Task: estimate the PET-OMAD-S (machine-learned potential) result for TaW2Ge3Si3 [Cm].
Answer: unit cell volume 260.4 Å³ and number of formula units Z 2